Task: estimate the HSEsol result for Ti4N3 (Cmmm, No. 65).
Answer: volume of the unit cell (Z = 2) 144.8 Å³

Task: estimate the r2SCAN meta-GGA result for NaF (Cmmm, No. 65).
Answer: volume of the unit cell (Z = 6) 162.7 Å³ and volume per atom 13.56 Å³

Q: What does GGA-PBE give for CoRh2O4 (Fd-3m)?
A: The volume of the unit cell is 628.0 Å³ and the number of formula units Z is 8.

Task: estimate the rev-vdW-DF2 result for cyanospinel K2Zn(CN)4.
Answer: volume of the unit cell (88 atoms) 1952 Å³

Q: What does r2SCAN meta-GGA give for Ta8V8Fe5Co3 (P422, No. 89)?
A: The volume of the unit cell (24 atoms) is 336.9 Å³ and the volume per atom is 14.04 Å³.

Q: What does r2SCAN meta-GGA give for SrPtIr2O6 (Cmmm, No. 65)?
A: The volume of the unit cell (Z = 2) is 243.8 Å³.

Task: estimate the GGA-PBEsol result for MoWGe4 (Cmmm).
Answer: volume of the unit cell 178.5 Å³ and number of atoms in the cell 12

Task: estimate the GGA-PBEsol result for β-Ag2Te (P21/c, No. 14).
Answer: volume of the unit cell (12 atoms) 261.8 Å³